First-principles data

According to DFT-r2SCAN, C2 Si1 in P3m1 has a unit-cell volume of 53.35 Å³, a number of atoms in the cell of 6 and a volume per atom of 8.892 Å³.
At the r²SCANh level, C4 N8 Si1 Sr2 in I-42m shows a cell volume (Z = 2) of 424.2 Å³.
At the r²SCAN+rVV10 level, C18H17NO3S in P-1 shows a cell volume (80 atoms) of 727.2 Å³.
At the DFT-HSE06 level, Cs2 P3 in Fmmm shows a cell volume V (Z = 8) of 1465 Å³.
At the DFT-r2SCAN level, SnNb2O6 in R3 shows a cell volume (hexagonal axes, 81 atoms) of 1127 Å³ and a volume per atom of 13.91 Å³.
At the DFT-PBEsol level, HgZnS2 in P63mc shows a unit cell volume (8 atoms) of 177.7 Å³.
According to MS1, Ba3N2 in R-3c has a unit cell volume (hexagonal axes) of 790.6 Å³ and a number of formula units Z of 6.
At the DFT-r2SCAN level, P1 Pd1 Sm1 in P6_3/mmc shows a unit cell volume (Z = 2) of 117.7 Å³ and a volume per atom of 19.61 Å³.
According to DFT-r2SCAN, Co3 Cu1 Zr8 in C222 has a conventional cell volume of 446.4 Å³, a number of formula units Z of 2 and a volume per atom of 18.60 Å³.
According to DFT-r2SCAN, Hf1 Ir2 Mg1 in P4/mmm has a unit-cell volume (Z = 1) of 64.36 Å³ and a volume per atom of 16.09 Å³.
According to DFT-r2SCAN, Y2Pd3Si5 in Ibam has a cell volume of 675.2 Å³, a number of atoms in the cell of 40 and a volume per atom of 16.88 Å³.
According to DFT-r2SCAN, O5 Si2 Ti1 in P1 has a volume of the unit cell (16 atoms) of 211.7 Å³ and a volume per atom of 13.23 Å³.
According to SevenNet-0 (machine-learned potential), Zr3Hg in Pm-3n has a volume of the conventional unit cell (Z = 2) of 177.0 Å³.
At the DFT-PBE level, Ba1 Cu1 P3 Zn3 in Cmc2_1 shows a cell volume V of 611.2 Å³, a number of formula units Z of 4 and a volume per atom of 19.10 Å³.
At the r²SCAN+rVV10 level, KCaBr3 in Pnma shows a volume of the unit cell of 648.6 Å³, a number of atoms in the cell of 20 and a volume per atom of 32.43 Å³.
At the PET-OMat-S (machine-learned potential) level, Pb3 Yb1 in Pm-3m shows a cell volume of 116.4 Å³ and a number of formula units Z of 1.
According to r²SCAN+rVV10, Mg2Al2Te5 in P-3m1 has a cell volume V of 268.7 Å³ and a number of formula units Z of 1.
According to DFT-r2SCAN, B1 Ca1 N1 in C2/m has a cell volume V of 159.5 Å³ and a number of formula units Z of 4.
At the PBE+D3(BJ) level, Mo2 Nb1 Se8 W1 in Imm2 shows a unit cell volume of 481.0 Å³ and a number of formula units Z of 2.
At the r²SCAN+U+rVV10 level, vivianite-type Ni3(PO4)2·8H2O shows a cell volume of 567.6 Å³ and a number of atoms in the cell of 74.
According to r²SCAN+rVV10, Ba3OTe2 in P4/nmm has a unit cell volume (Z = 2) of 463.0 Å³.
According to DFT (LDA), CrB-type MoB has a unit-cell volume (8 atoms) of 80.37 Å³.
At the DFT-r2SCAN level, NdScO3 in Cmcm shows a conventional cell volume of 254.6 Å³ and a number of formula units Z of 4.
According to DFT-r2SCAN, Mo1 Ni14 V1 in P4/mmm has a conventional cell volume of 173.9 Å³ and a number of atoms in the cell of 16.
At the DFT-r2SCAN level, Bi1 Sc3 Te2 in Immm shows a cell volume (12 atoms) of 313.6 Å³.
At the MACE-MPA-0 (machine-learned potential) level, Ge1 La1 Ta1 in P4/nmm shows a volume of the unit cell of 140.1 Å³ and a number of atoms in the cell of 6.
According to DFT (LDA), Ba1 F6 Sn1 in R-3 has a unit cell volume (hexagonal axes, Z = 3) of 327.4 Å³ and a volume per atom of 13.64 Å³.
According to DFT-HSE06, Cu1 Ga1 Ir1 Mg1 in F-43m has a conventional cell volume of 226.8 Å³, a number of atoms in the cell of 16 and a volume per atom of 14.18 Å³.
According to DFT-PBEsol, Cr1 Ta7 in Pmmm has a unit cell volume of 135.2 Å³ and a number of formula units Z of 1.
According to MACE-MPA-0 (machine-learned potential), SrTiO3 in P4mm has a unit cell volume of 61.73 Å³, a number of atoms in the cell of 5 and a volume per atom of 12.35 Å³.
According to HSEsol, ordered Mg0.5Hg0.5SnAs2 in I-4 has a unit-cell volume (16 atoms) of 435.9 Å³ and a volume per atom of 27.24 Å³.
According to DFT-PBEsol, Li2CdSnTe3Se in Cm has a unit cell volume (Z = 2) of 482.2 Å³.